First-principles data

[r2SCAN+rVV10, for the best-conducting or the mean polarisation] tetragonal BeTeCl2 (#119), wavelength: 2480, thickness: 10: energy of the lowest plasmon for the best-conducting or the mean polarisation = 3.54 eV
[PBE, for the best-conducting or the mean polarisation] Y3H4Cl2 (P-3m1), wavelength: 633, thickness: 10: energy of the lowest plasmon for the best-conducting or the mean polarisation = 11.81 eV, photon energy at which transitions between bands give an ε2 of 1 for the best-conducting or the mean polarisation = 0.61 eV
[r2SCAN, for the best-conducting or the mean polarisation] rhombohedral Sn2SbTe (#166): energy of the lowest plasmon for the best-conducting or the mean polarisation = 15.12 eV
[r2SCAN, for the best-conducting or the mean polarisation] tetragonal CuZr2: energy of the lowest plasmon for the best-conducting or the mean polarisation = 15.58 eV
[r2SCAN+rVV10, for the best-conducting or the mean polarisation] tetragonal Ga3Sr (#141), wavelength: 633, thickness: 10: energy of the lowest plasmon for the best-conducting or the mean polarisation = 13.01 eV
[r2SCAN, for the best-conducting or the mean polarisation] Ba5Mg44P10 (Cmmm), wavelength: 800, thickness: 10 (remark: above a zero of ε1 at 3.23 eV that is too damped to count): energy of the lowest plasmon for the best-conducting or the mean polarisation = 12.02 eV
[PBEsol, for the best-conducting or the mean polarisation] trigonal In2CdPd2 (#164), wavelength: 633, thickness: 10: energy of the lowest plasmon for the best-conducting or the mean polarisation = 11.27 eV
[r2SCAN, for the best-conducting or the mean polarisation] orthorhombic Cd2Hg2Na11 (#35): energy of the lowest plasmon for the best-conducting or the mean polarisation = 6.90 eV
[r2SCAN, for the best-conducting or the mean polarisation] hexagonal PbPdLu (#189): energy of the lowest plasmon for the best-conducting or the mean polarisation = 13.48 eV
[r2SCAN, for the best-conducting or the mean polarisation] SnBiPo (P4/nmm), wavelength: 250, thickness: 10: energy of the lowest plasmon for the best-conducting or the mean polarisation = 5.30 eV
[r2SCAN+rVV10, for the best-conducting or the mean polarisation] trigonal In3SbTe2 (indium antimony telluride) (#164): energy of the lowest plasmon for the best-conducting or the mean polarisation = 14.16 eV
[PBE, for the best-conducting or the mean polarisation] tetragonal Sn2MgLi2 (#139), wavelength: 300, thickness: 10: energy of the lowest plasmon for the best-conducting or the mean polarisation = 12.68 eV
[r2SCAN+rVV10, for the best-conducting or the mean polarisation] YSbTe4 (P4/nmm): energy of the lowest plasmon for the best-conducting or the mean polarisation = 16.84 eV
[r2SCAN, for the best-conducting or the mean polarisation] hexagonal AlTaLu2C2 (#194) (remark: above a zero of ε1 at 2.72 eV that is too damped to count): energy of the lowest plasmon for the best-conducting or the mean polarisation = 17.45 eV
[r2SCAN+rVV10, for the best-conducting or the mean polarisation] tetragonal Cd2SrLi2 (#139): energy of the lowest plasmon for the best-conducting or the mean polarisation = 7.13 eV
[r2SCAN, for the best-conducting or the mean polarisation] Ca2IrSiI (R3m), wavelength: 633, thickness: 10: energy of the lowest plasmon for the best-conducting or the mean polarisation = 2.31 eV
[r2SCAN, for the best-conducting or the mean polarisation] orthorhombic PbAuNa4 (#69): energy of the lowest plasmon for the best-conducting or the mean polarisation = 7.69 eV
[r2SCAN+rVV10, for the best-conducting or the mean polarisation] Ti2CS MAX phase: energy of the lowest plasmon for the best-conducting or the mean polarisation = 9.53 eV
[r2SCAN, for the best-conducting or the mean polarisation] AuSnSb (P213) (remark: above a zero of ε1 at 0.36 eV that is too damped to count): energy of the lowest plasmon for the best-conducting or the mean polarisation = 14.58 eV
[r2SCAN, for the best-conducting or the mean polarisation] tetragonal NbTa2 (#139): energy of the lowest plasmon for the best-conducting or the mean polarisation = 13.82 eV
[r2SCAN, for the best-conducting or the mean polarisation] InZrSe2 (P-3m1) (remark: above a zero of ε1 at 1.32 eV that is too damped to count): energy of the lowest plasmon for the best-conducting or the mean polarisation = 15.38 eV
[r2SCAN, for the best-conducting or the mean polarisation] orthorhombic AlAuMg (#62): energy of the lowest plasmon for the best-conducting or the mean polarisation = 8.84 eV
[r2SCAN, for the best-conducting or the mean polarisation] tetragonal SrI2F (#129): energy of the lowest plasmon for the best-conducting or the mean polarisation = 2.84 eV
[PBEsol, for the best-conducting or the mean polarisation] orthorhombic PtZrP (#62), wavelength: 633, thickness: 10 (remark: above a zero of ε1 at 1.03 eV that is too damped to count): energy of the lowest plasmon for the best-conducting or the mean polarisation = 21.05 eV
[r2SCAN, for the best-conducting or the mean polarisation] monoclinic Zr3ScS6 (#12): energy of the lowest plasmon for the best-conducting or the mean polarisation = 19.99 eV
[r2SCAN, for the best-conducting or the mean polarisation] LuScPtAu (F-43m) (remark: above a zero of ε1 at 2.61 eV that is too damped to count): energy of the lowest plasmon for the best-conducting or the mean polarisation = 12.67 eV
[r2SCAN, for the best-conducting or the mean polarisation] tetragonal Sn2GaNb5 (#140) (remark: above a zero of ε1 at 2.07 eV that is too damped to count): energy of the lowest plasmon for the best-conducting or the mean polarisation = 19.62 eV
[PBE, for the best-conducting or the mean polarisation] TiCrRe2 (Fm-3m), wavelength: 633, thickness: 10: energy of the lowest plasmon for the best-conducting or the mean polarisation = 15.20 eV
[r2SCAN, for the best-conducting or the mean polarisation] tetragonal Hf4ON4 (#87), wavelength: 633, thickness: 10: energy of the lowest plasmon for the best-conducting or the mean polarisation = 2.63 eV
[PBEsol, for the best-conducting or the mean polarisation] tetragonal Pb2In2Sr (#139), wavelength: 300, thickness: 10: energy of the lowest plasmon for the best-conducting or the mean polarisation = 10.47 eV
[r2SCAN+rVV10, for the best-conducting or the mean polarisation] tetragonal Cu4KSe3 (#123): energy of the lowest plasmon for the best-conducting or the mean polarisation = 1.13 eV
[r2SCAN, for the best-conducting or the mean polarisation] tetragonal ZnMg2 (#139): energy of the lowest plasmon for the best-conducting or the mean polarisation = 11.63 eV